First-principles data

When intermetallic Lu3Pb7 (No. 65) is calculated with HSE06 hybrid DFT, the unit cell volume is 556.8 Å³, the number of formula units Z is 2 and the volume per atom is 27.84 Å³.

When the francium lithium thallium chloride Fr2LiTl3Cl6 (No. 38) is calculated with r2SCAN meta-GGA, the unit cell volume (Z = 2) is 896.0 Å³ and the volume per atom is 37.33 Å³.

When the zirconium vanadium carbide Zr2VC3 (No. 71) is calculated with DFT (PBEsol), the unit cell volume (12 atoms) is 137.1 Å³ and the volume per atom is 11.43 Å³.

When intermetallic AgCu8 (No. 12) is calculated with MACE-MPA-0 (machine-learned potential), the unit cell volume is 229.3 Å³, the number of atoms in the cell is 18 and the volume per atom is 12.74 Å³.

We ran r2SCAN meta-GGA on intermetallic Ca2MoCu (No. 59) and found that its unit cell volume (48 atoms) is 1294 Å³.

When kyawthuite (BiSbO4) (C2/c) is calculated with B3LYP, the unit cell volume is 333.1 Å³ and the number of formula units Z is 4.

When hexagonal cadmium(II) telluride is calculated with DFT (PBE), the unit cell volume is 143.7 Å³ and the number of atoms in the cell is 4.

When the zirconium titanium selenide Zr2TiSe6 (No. 164) is calculated with MACE-MPA-0 (machine-learned potential), the unit cell volume (Z = 1) is 193.8 Å³ and the volume per atom is 21.53 Å³.

When ZrGeSi4N8 (No. 6) is calculated with SevenNet-l3i5+D3(BJ) (machine-learned potential), the unit cell volume (Z = 1) is 166.0 Å³.

When LuSb2O4Cl (No. 123) is calculated with DFT-LDA, the unit cell volume (Z = 1) is 115.4 Å³.

When the silver magnesium indium sulfide AgMg2InS4 (No. 8) is calculated with r²SCAN+rVV10, the unit cell volume is 372.6 Å³ and the number of atoms in the cell is 16.

When intermetallic MoPdGa (No. 187) is calculated with r2SCAN meta-GGA, the unit cell volume (3 atoms) is 44.84 Å³ and the volume per atom is 14.95 Å³.

We ran PET-MAD-S 1.6 (machine-learned potential) on intermetallic V2AgCu (No. 99) and found that its unit cell volume is 55.59 Å³ and its number of formula units Z is 1.

We ran PBEsol+U on ordered Mg0.75Zn0.25O (No. 221) and found that its unit cell volume (8 atoms) is 75.75 Å³.

When LiScTe2 (I41/amd) is calculated with r2SCAN meta-GGA, the unit cell volume (Z = 4) is 416.6 Å³.

When Mn3OF5 (No. 10) is calculated with r²SCAN+U, the unit cell volume (Z = 2) is 223.9 Å³.

When C14H7F4NO (No. 2) is calculated with r²SCAN+rVV10, the unit cell volume is 522.2 Å³ and the number of formula units Z is 2.

We ran DFT (PBEsol) on ScTi7 (P-6m2) and found that its unit cell volume is 138.4 Å³ and its number of atoms in the cell is 8.

We ran DFT (PBE) on the calcium cobalt antimonide Ca2Co3Sb4 (No. 139) and found that its unit cell volume (36 atoms) is 772.2 Å³.

When Mn2Zr3SiSn3 (P63/mcm) is calculated with DFT (PBE), the unit cell volume (Z = 2) is 356.4 Å³.

When Cr3Si-type triniobium aluminide is calculated with r²SCAN+D4, the unit cell volume is 138.6 Å³ and the number of atoms in the cell is 8.

We ran PBE+D3(BJ) on ordered MoS0.5Se1.5 (No. 187) and found that its unit cell volume is 229.1 Å³ and its number of atoms in the cell is 12.

We ran DFT-LDA on NiGe2 (Pnnm) and found that its unit cell volume (Z = 2) is 89.13 Å³.

We ran MACE-MPA-0 (machine-learned potential) on ordered Zn0.5Cd0.5Sn2O3 (No. 6) and found that its unit cell volume (12 atoms) is 238.6 Å³ and its volume per atom is 19.88 Å³.